DFT results

Ba₂AgSn [Fm3̄m] | r2SCAN | density of states at the Fermi energy including spin-orbit interaction: 0.91 per eV per atom
Mg₂Ir₂Li₃Zn [C222] | PET-OMAD-S (machine-learned potential) | Debye characteristic temperature from elastic data: 289.4 K
Ag₈Cd₁₆Al₇SbS₃₂ [I4̄2m] | r2SCAN | smallest principal value of the conduction-band effective mass tensor: 0.27 m_e | largest principal value of the conduction-band effective mass tensor: 0.27 m_e | energy separation to the next conduction band at the CBM: 0.88 eV | minimum energy separation to the next conduction band for states near the CBM: 0.80 eV | abs(E_c↑ − E_c↓): 0.00 eV | minimum eigenvalue of the hole effective-mass tensor: 3.64 m_e
Nd₄Si₂O₇S₃ [I4₁/amd] | r2SCAN shifted to the HSE06 gap | refractive index in the long-wavelength limit: 2.17 | electronic dielectric constant: 4.70 | refractive index at 589 nm: 2.24 | long-wavelength Δn: 0.007 | Δn(589 nm): 0.005 | V_d: 21
Hf₄MnPd₃ [P4/mmm] | r2SCAN | volume: 17 Å³/atom
IrZn₃ [I4/mmm] | r2SCAN | orbital-resolved DOS at E_F for Ir 5d (eV⁻¹ per Ir atom): 0.49 | orbital-resolved DOS at E_F for Zn 3d (eV⁻¹ per Zn atom): 0.010
KLi₂BiCl₆ [R3̄] | r2SCAN+rVV10 | η_Q(Bi): 0.00 | magnitude of e²qQ/h at the Bi site: 39.6 MHz | max. NQR freq. (Bi): 6.60 MHz | V_zz at the Cl nucleus: 7.69 ×10²¹ V/m² | η_Q(Cl): 0.14 | magnitude of e²qQ/h at the Cl site: 15.2 MHz
BaAu [R-3m] | PET-OMat-S (machine-learned potential) | bulk elastic modulus: 23 GPa
ordered Cs₁.₅Na₀.₅ThSe₃ [C2/m] | r2SCAN+rVV10 | E_above_hull: 0.0 meV per atom | cohesive energy per atom: 4.53 eV/atom | theoretical density: 5.46 g/cc | DFT+SOC formation energy: -1.829 eV/atom
SrPTe3 [P21/c], S on P's site | r2SCAN+rVV10 with HSE06 band edges | luminescence band width at 300 K for capture of an electron by the defect with charge 0: 0.37 eV
NaBeZnAs₂ [C2/m] | r2SCAN shifted to the HSE06 gap | theoretical blueshift of the absorption onset from the bandgap: 0.46 eV | direct absorption onset at α = 10 μm⁻¹: 2.34 eV | 589 nm absorption coefficient due to k-conserving transitions: 4.8 per μm | ideal PCE at 0.5 μm absorber thickness (direct transitions only): 16.6 %
RbCuNb₃Cl₉ [P1̄] | r2SCAN | heat of formation: -1.5 eV/atom
Cs₂Bi₂MnS₅ [Pnma] | r2SCAN+rVV10 | magnetic moment: 0.0 μB per atom
wurtzite indium phosphide [P6₃mc], O dopant on a P site, in the growth that favours it most | r2SCAN+rVV10 with HSE06 band edges | formation energy ΔE_f with the Fermi level at the center of the bandgap: 1.56 eV
Ca2AlTaO6 [P21/c], F substituting for O (site 1 of 3), 1 in 24 | HSE06 | theoretical largest energy gap near the Fermi level: 4.413 eV | theoretical HOMO-LUMO energy gap ΔE_HL: 1.413 eV | net spin magnetisation per cell: 1 μ_B | maximum site-projected spin moment: 0.430 μ_B
CuZn/ZnO(0001) interface | r2SCAN with HSE06 band edges (remark: this method failed its lab check) | n-type SBH: 0.11 eV | p-type SBH: 2.39 eV
chalcopyrite Ga₀.₅Al₀.₅N, (101) surface, terminated by a half layer of N over Ga, from the bulk band edges | HSE06 | surface IP: 7.3 eV
SrAuAl₆ [P4/mmm] | r2SCAN | volume: 20 Å³/atom
α-quartz SiO2 [P3221], Si vacancy | r2SCAN (remark: the host may rearrange around v_Si(-2)) | trap level E_t − E_v (0/2-): 3.32 eV
WMo3Te6Se2 [P-6m2] | r2SCAN+rVV10 | electron DOS effective mass: 0.94 m_e | effective density of states in the conduction band at 300 K: 2.3e+19 cm^-3 | ΔE to next CB: 0.69 eV | hole mass: 1.2 m_e | density-of-states mass m_d* for holes: 2.1 m_e | N_V (300 K): 7.4e+19 cm^-3
HfTeSe₄ [P2/m] | r2SCAN+rVV10 | r2SCAN phonon thermal conductivity in the a direction at 300 K from Boltzmann transport theory: 1.37 W/mK | b-axis κ_l at T = 300 K obtained by solving the BTE with the r²SCAN functional: 6.05 W/mK | lattice contribution to the c-axis thermal conductivity at 300 K from Boltzmann transport theory at the r2SCAN level: 5.85 W/mK | cutoff MFP giving half of the total lattice thermal conductivity at 300 K by the BTE with the r2SCAN meta-GGA: 66.1 nm | Tr(κ_L)/3 of the isotopically pure material at 300 K (BTE, r2SCAN functional): 4.45 W/mK | four-phonon contribution to the total scattering rate of heat-carrying phonons at 300 K (BTE, r2SCAN): 8.9 %
Cu2GaBS4 [I-4], Cr on Cu's site, site 2a at 0 0 0, in the growth that favours it most | r2SCAN with HSE06 band edges | formation energy ΔE_f with the Fermi level at the center of the bandgap: 2.25 eV
BaAu₄Al₈Si [I4/mmm] | r2SCAN | D(E_F): 0.24 per eV per atom
Hf₄C₂SbS [P6̄m2] | r2SCAN | elastic modulus c11: 249 GPa | elastic modulus c12: 121 GPa | elastic modulus c13: 117 GPa | elastic modulus c33: 298 GPa | elastic modulus c44: 129 GPa